* SrIr2P2 (P3221): HSE06+SOC undoped electrical conductivity over relaxation time at 300 K 0.00031 ×10¹⁸ per Ω m s, undoped electrical conductivity over relaxation time at 600 K 0.11 ×10¹⁸ per Ω m s, undoped electrical conductivity over relaxation time at 900 K 0.94 ×10¹⁸ per Ω m s
* LaZnAl (Pnma): r²SCAN colour parameter L* 81, CIELAB a* 1, colour coordinate b* -3, CIELAB chroma C* 3
* C15H16O2 (P21): r2SCAN+rVV10 energy separation between the two highest valence bands 0.00 eV
* a-Co0.81Ta0.19: r²SCAN (remark: a learned potential made the glass) gravimetric density 11.210 g/cc, average coordination number 12.505, average bond length 2.589 angstrom, energy of formation 0.063 eV atom⁻¹
* Sr3GeO5 (I4cm): r²SCAN elastic tensor component C11 139 GPa, elastic tensor component C12 41.5 GPa, elastic tensor component C13 60.8 GPa, elastic tensor component C33 138 GPa, elastic tensor component C44 65.8 GPa, elastic tensor component C66 48.1 GPa
* Cu2ZrTe3 (C2/m): r2SCAN+rVV10 bulk modulus B 49 GPa
* Ho3CuSiS7 (P63), 300 K: r²SCAN intragranular κ_lat along the a axis (grain size 100 nm) 1.2 W m-1 K-1, b-axis lattice thermal conductivity of a single 100 nm grain 1.2 W m-1 K-1, phonon thermal conductivity in the c direction inside one 100 nm grain 1.7 W m-1 K-1
* Ba4CaAg (C2/c): r²SCAN energy above the hull (EAH) 71 meV atom⁻¹, cohesive energy 2.22 eV atom⁻¹, volumetric mass density 3.64 g/cc
* NiSb3 (Im-3), (100) facet, terminated by a half layer of Sb over Sb and Ni: r²SCAN γ_surf 0.55 J m⁻²
* Ce5Ta2O12 (C2/m): HSE06 calculated Eg (direct) 1.66 eV
* FrV2SbO8 (P-3): r²SCAN calculated Eg (direct) 3.41 eV, calculated energy gap including spin-orbit interaction 3.27 eV, calculated lowest direct bandgap including spin-orbit interaction 3.40 eV
* Ba2CaGa2P4 (C2/m): r2SCAN and r2SCAN+rVV10 static εr 18.9
* Ba6Co5O15 (P1): r2SCAN+U cell volume per atom 14.1 Å³/atom
* Au2Al, slab cut parallel to the (110) plane, thickness ~8 Å, Ga replacing the outermost Al atoms: HSE06 work function 4.57 eV
* K2Na2F5 (C2/m): HSE06 largest unsigned sphere-projected magnetic moment among fluorine sites 0.58 μB
* LaFe2P2 (I4/mmm): r²SCAN net spin moment 0.00 Bohr magnetons per atom